First-principles data

LaCu2InO4 [P-3m1, trigonal] was studied in DFT (r2SCAN), where its 5s orbital population per In atom (occupied states) equals 0.6, its occupied In 5s band center relative to the valence band maximum equals -5.86 eV, its 5p orbital population per In atom (occupied states) equals 0.8, its occupied In 5p band center relative to the valence band maximum equals -3.97 eV, its 2p orbital population per O atom (occupied states) equals 4.9 and its occupied O 2p band center relative to the valence band maximum equals -3.59 eV.

Ba2ZrVS6 [Fm-3m] was studied in DFT (r2SCAN), where its 5p orbital population per Ba atom (occupied states) equals 6.0, its barycentre of the filled part of the Ba 5p band referenced to the Fermi energy equals -12.68 eV, its 4d orbital population per Zr atom (occupied states) equals 2.8, its 3d orbital population per V atom (occupied states) equals 3.6, its barycentre of the filled part of the V 3d band referenced to the Fermi energy equals -2.78 eV and its 3p orbital population per S atom (occupied states) equals 4.9.

Ba3Mn2PuO9 [P-3m1, trigonal] was studied in r2SCAN+U, where its 5p orbital population per Ba atom (occupied states) equals 5.9, its barycentre of the filled part of the Ba 5p band referenced to the Fermi energy equals -11.13 eV, its 3d orbital population per Mn atom (occupied states) equals 4.8, its barycentre of the filled part of the Mn 3d band referenced to the Fermi energy equals -4.31 eV, its 6d orbital population per Pu atom (occupied states) equals 1.7 and its barycentre of the filled part of the Pu 6d band referenced to the Fermi energy equals -4.12 eV.

Ag2Cu(NO3)4 [P-1, triclinic] was studied in DFT (r2SCAN), where its 2p orbital population per O atom (occupied states) equals 4.5 and its occupied O 2p band center relative to the valence band maximum equals -4.33 eV.

Ta2CrMn [Fm-3m, cubic] was studied in DFT (r2SCAN), where its 5d orbital population per Ta atom (occupied states) equals 4.0, its barycentre of the filled part of the Ta 5d band referenced to the Fermi energy equals -2.37 eV, its 3d orbital population per Cr atom (occupied states) equals 5.3, its barycentre of the filled part of the Cr 3d band referenced to the Fermi energy equals -1.51 eV, its 3d orbital population per Mn atom (occupied states) equals 5.9 and its barycentre of the filled part of the Mn 3d band referenced to the Fermi energy equals -1.71 eV.

Within DFT (r2SCAN), YFeGa [C2/m] is found to have a 4d orbital population per Y atom (occupied states) of 2.1, a barycentre of the filled part of the Y 4d band referenced to the Fermi energy of -2.14 eV, a 3d orbital population per Fe atom (occupied states) of 6.8, a barycentre of the filled part of the Fe 3d band referenced to the Fermi energy of -2.34 eV, a 4s orbital population per Ga atom (occupied states) of 1.2 and a barycentre of the filled part of the Ga 4s band referenced to the Fermi energy of -6.70 eV.

Within DFT (r2SCAN), Ti6TaPt5 [P2/m, monoclinic] is found to have a 3d orbital population per Ti atom (occupied states) of 2.8, a barycentre of the filled part of the Ti 3d band referenced to the Fermi energy of -2.20 eV, a 5d orbital population per Ta atom (occupied states) of 4.3, a barycentre of the filled part of the Ta 5d band referenced to the Fermi energy of -1.62 eV, a 5d orbital population per Pt atom (occupied states) of 8.9 and a barycentre of the filled part of the Pt 5d band referenced to the Fermi energy of -4.20 eV.

Within r2SCAN+rVV10, Sr14Sn3P12 [R3] is found to have a 5s orbital population per Sn atom (occupied states) of 1.4, an occupied Sn 5s band center relative to the valence band maximum of -7.56 eV, a 5p orbital population per Sn atom (occupied states) of 2.5, a 3p orbital population per P atom (occupied states) of 4.7 and an occupied P 3p band center relative to the valence band maximum of -1.48 eV.